r2SCAN + spin-orbit coupling predicts that holes in the valence band of Al₂BaSe₄ (space group #66) has a Seebeck coefficient at 300 K (doping 1e+18 per cm³) of 538 μV/K, a Seebeck coefficient at 300 K (doping 1e+19 per cm³) of 345 μV/K, a Seebeck coefficient at 300 K (doping 1e+20 per cm³) of 182 μV/K and a Seebeck coefficient at 300 K (doping 1e+21 per cm³) of 64 μV/K.
r2SCAN + spin-orbit coupling predicts that conduction electrons in Sb₁₆Se₂₁S₃ (space group #2) (remark: The undoped crystal's own electrons and holes change the coefficient by 10 μV/K or more up to 10¹⁸ per cm³ at 900 K, and the second set's often at heavier doping and lower temperature too. Those values hang on the gap, and on giving electrons and holes the same relaxation time. r2SCAN usually makes a gap too narrow) has a Seebeck coefficient at 300 K (doping 1e+18 per cm³) of -505 μV/K, a Seebeck coefficient at 300 K (doping 1e+19 per cm³) of -310 μV/K, a Seebeck coefficient at 300 K (doping 1e+20 per cm³) of -132 μV/K and a Seebeck coefficient at 300 K (doping 1e+21 per cm³) of -18 μV/K.
r2SCAN + spin-orbit coupling gives conduction electrons in SnCa₅S₆ (space group #12) a Seebeck coefficient at 300 K (doping 1e+18 per cm³) of -510 μV/K, a Seebeck coefficient at 300 K (doping 1e+19 per cm³) of -314 μV/K, a Seebeck coefficient at 300 K (doping 1e+20 per cm³) of -136 μV/K and a Seebeck coefficient at 300 K (doping 1e+21 per cm³) of -31 μV/K.
HSE06 + spin-orbit coupling gives holes in the valence band of HgAs₂ (space group #164) a Seebeck coefficient at 300 K (doping 1e+18 per cm³) of 439 μV/K, a Seebeck coefficient at 300 K (doping 1e+19 per cm³) of 257 μV/K, a Seebeck coefficient at 300 K (doping 1e+20 per cm³) of 94 μV/K and a Seebeck coefficient at 300 K (doping 1e+21 per cm³) of 18 μV/K.